Computed values

With DFT-r2SCAN, we obtain for A15 SnTa3 a spin polarisation of the current, negative for the minority spin of 0.0 %, a lowest plasma frequency of any direction of 3.92 eV, a highest plasma frequency of any direction of 3.92 eV, a resistivity times mean free path of 10.9 10⁻¹⁶ Ω m², a resistivity times mean free path, along the best axis of 10.9 10⁻¹⁶ Ω m² and a resistivity times mean free path, along the worst axis of 10.9 10⁻¹⁶ Ω m².
With r2SCAN+rVV10, we obtain for alpha-ThC2 (C2/c) a spin polarisation of the current, negative for the minority spin of 0.0 %, a root-mean-square Fermi velocity of 7.84 10⁵ m/s, a lowest plasma frequency of any direction of 3.76 eV, a resistivity times mean free path of 11.8 10⁻¹⁶ Ω m², a resistivity times mean free path, along the best axis of 8.6 10⁻¹⁶ Ω m² and a resistivity times mean free path, along the worst axis of 27.1 10⁻¹⁶ Ω m².
Calculations on ThCr2Si2-type As2BaNi2 with DFT-r2SCAN yield a spin polarisation of the current, negative for the minority spin of 0.0 %, a lowest plasma frequency of any direction of 2.63 eV, a highest plasma frequency of any direction of 5.25 eV, a resistivity times mean free path of 11.7 10⁻¹⁶ Ω m², a resistivity times mean free path, along the best axis of 8.9 10⁻¹⁶ Ω m² and a resistivity times mean free path, along the worst axis of 31.3 10⁻¹⁶ Ω m².
With r2SCAN+rVV10, we obtain for YZn12 (I4/mmm) a spin polarisation of the current, negative for the minority spin of 0.0 %, a root-mean-square Fermi velocity of 10.81 10⁵ m/s, a lowest plasma frequency of any direction of 5.14 eV, a resistivity times mean free path of 15.9 10⁻¹⁶ Ω m², a resistivity times mean free path, along the best axis of 11.0 10⁻¹⁶ Ω m² and a resistivity times mean free path, along the worst axis of 20.4 10⁻¹⁶ Ω m².
Calculations on CaPdAl (Cmcm) with DFT-r2SCAN yield a spin polarisation of the current, negative for the minority spin of 0.0 %.
With DFT-r2SCAN, we obtain for LaZn2 (Imma) a spin polarisation of the current, negative for the minority spin of 0.0 %, a lowest plasma frequency of any direction of 3.52 eV, a highest plasma frequency of any direction of 3.63 eV, a resistivity times mean free path of 14.4 10⁻¹⁶ Ω m², a resistivity times mean free path, along the best axis of 13.3 10⁻¹⁶ Ω m² and a resistivity times mean free path, along the worst axis of 15.8 10⁻¹⁶ Ω m².
Calculations on Fe2GeRh (F-43m) with DFT-PBE yield a spin polarisation of the current, negative for the minority spin of 90 % and an excess of the majority spin's squared plasma frequency over the minority's of 17.1 eV².
With DFT-r2SCAN, we obtain for Br2La2NaZn5 (R-3m) a spin polarisation of the current, negative for the minority spin of 0.0 %, a lowest plasma frequency of any direction of 0.17 eV, a highest plasma frequency of any direction of 2.89 eV, a resistivity times mean free path of 49.9 10⁻¹⁶ Ω m², a resistivity times mean free path, along the best axis of 33.3 10⁻¹⁶ Ω m² and a root-mean-square Fermi velocity of 5.04 10⁵ m/s.
Calculations on I2Ni2RuY4 (P-3m1) with r2SCAN+rVV10 yield a spin polarisation of the current, negative for the minority spin of 0.0 %, a root-mean-square Fermi velocity of 2.59 10⁵ m/s, a lowest plasma frequency of any direction of 1.33 eV, a resistivity times mean free path of 26.8 10⁻¹⁶ Ω m², a resistivity times mean free path, along the best axis of 20.9 10⁻¹⁶ Ω m² and a resistivity times mean free path, along the worst axis of 62.3 10⁻¹⁶ Ω m².
Calculations on Ir2Lu5 (C2/c) with r2SCAN+rVV10 yield a spin polarisation of the current, negative for the minority spin of 0.0 %, a root-mean-square Fermi velocity of 1.96 10⁵ m/s, a lowest plasma frequency of any direction of 1.45 eV, a resistivity times mean free path of 32.8 10⁻¹⁶ Ω m², a resistivity times mean free path, along the best axis of 28.6 10⁻¹⁶ Ω m² and a resistivity times mean free path, along the worst axis of 46.2 10⁻¹⁶ Ω m².
With r2SCAN+rVV10, we obtain for Li5Pt2 (Cmmm) a spin polarisation of the current, negative for the minority spin of 0.0 %, a root-mean-square Fermi velocity of 8.11 10⁵ m/s, a lowest plasma frequency of any direction of 3.70 eV, a resistivity times mean free path of 13.1 10⁻¹⁶ Ω m², a resistivity times mean free path, along the best axis of 6.6 10⁻¹⁶ Ω m² and a resistivity times mean free path, along the worst axis of 28.1 10⁻¹⁶ Ω m².
Calculations on CCl2ThY (P3m1) with r2SCAN+rVV10 yield a spin polarisation of the current, negative for the minority spin of 0.0 %, a root-mean-square Fermi velocity of 3.92 10⁵ m/s, a lowest plasma frequency of any direction of 0.49 eV, a resistivity times mean free path of 27.3 10⁻¹⁶ Ω m², a resistivity times mean free path, along the best axis of 18.5 10⁻¹⁶ Ω m² and a resistivity times mean free path, along the worst axis of 696.4 10⁻¹⁶ Ω m².
With DFT-r2SCAN, we obtain for Bf-BTi a spin polarisation of the current, negative for the minority spin of 0.0 %.
Calculations on Ni3P3V2 (Amm2) with DFT-r2SCAN yield a spin polarisation of the current, negative for the minority spin of 0.0 %, a lowest plasma frequency of any direction of 1.51 eV, a highest plasma frequency of any direction of 1.52 eV, a resistivity times mean free path of 47.7 10⁻¹⁶ Ω m², a resistivity times mean free path, along the best axis of 47.0 10⁻¹⁶ Ω m² and a resistivity times mean free path, along the worst axis of 49.1 10⁻¹⁶ Ω m².
Calculations on Ga3Ge2Lu3Ni (P-62m) with DFT-r2SCAN yield a spin polarisation of the current, negative for the minority spin of 0.0 %.
Calculations on Al4W (Cm) with DFT-r2SCAN yield a spin polarisation of the current, negative for the minority spin of 0.0 %, a lowest plasma frequency of any direction of 1.32 eV, a highest plasma frequency of any direction of 3.02 eV, a resistivity times mean free path of 34.5 10⁻¹⁶ Ω m², a resistivity times mean free path, along the best axis of 20.3 10⁻¹⁶ Ω m² and a resistivity times mean free path, along the worst axis of 73.9 10⁻¹⁶ Ω m².
Calculations on parkerite-type Bi2Pd3Se2 with r2SCAN+rVV10 yield a spin polarisation of the current, negative for the minority spin of 0.0 %, a root-mean-square Fermi velocity of 6.10 10⁵ m/s, a lowest plasma frequency of any direction of 3.07 eV, a resistivity times mean free path of 25.8 10⁻¹⁶ Ω m², a resistivity times mean free path, along the best axis of 21.1 10⁻¹⁶ Ω m² and a resistivity times mean free path, along the worst axis of 32.2 10⁻¹⁶ Ω m².